Simulation summary

orthorhombic Al2In2P3As (No. 38) by r2SCAN -> volume of the conventional unit cell 376.4 Å³, number of formula units Z 2
orthorhombic SiS2 (No. 20) by PBEsol -> volume of the conventional unit cell 563.6 Å³, number of atoms in the cell 24, volume per atom 23.48 Å³
tetragonal CdPd5As (No. 123) by r2SCAN -> volume of the conventional unit cell 113.0 Å³, number of atoms in the cell 7
monoclinic Th2CeRb3Se6 (No. 12) by r2SCAN+rVV10 -> volume of the conventional unit cell 764.9 Å³, number of formula units Z 2
hexagonal Ca2NI (No. 194) by r2SCAN -> volume of the conventional unit cell 182.0 Å³, number of atoms in the cell 8
tetragonal MgCd4S5 (No. 119) by PBEsol -> volume of the conventional unit cell 485.0 Å³, number of formula units Z 2
cubic PtRuSc2 (No. 225) by vdW-DF-C09 -> volume of the conventional unit cell 263.0 Å³, number of atoms in the cell 16, volume per atom 16.44 Å³
HgPbS2 (P-4m2) by N12-SX -> volume of the conventional unit cell (4 atoms) 122.1 Å³, volume per atom 30.54 Å³
rhombohedral BiY4Te3 (No. 166) by r2SCAN+rVV10 -> volume of the conventional unit cell (hexagonal axes) 707.8 Å³, number of formula units Z 3
rhombohedral PtO2 (No. 166) by rVV10 -> volume of the conventional unit cell (hexagonal axes, Z = 3) 111.7 Å³
tetragonal NbScO4 (No. 119) by MACE-MPA-0 (machine-learned potential) -> volume of the conventional unit cell 164.3 Å³, number of atoms in the cell 12
chalcopyrite ZnGeP2 (I-42d) by mBEEF -> volume of the conventional unit cell 319.6 Å³, number of atoms in the cell 16, volume per atom 19.97 Å³
tetragonal Ni2AsBr (No. 115) by PET-OMat-S (machine-learned potential) -> volume of the conventional unit cell (4 atoms) 74.93 Å³, volume per atom 18.73 Å³
Sc16SnSi15O56 (R-3c) by r2SCAN -> volume of the conventional unit cell (hexagonal axes) 4916 Å³, number of formula units Z 6
cubic Ga4FeMnO8 (No. 216) by PBEsol (remark: not the ground state) -> volume of the conventional unit cell 595.7 Å³, number of atoms in the cell 56
rhombohedral Bi3Cd4Na (No. 166) by PBE -> volume of the conventional unit cell (hexagonal axes, Z = 3) 763.2 Å³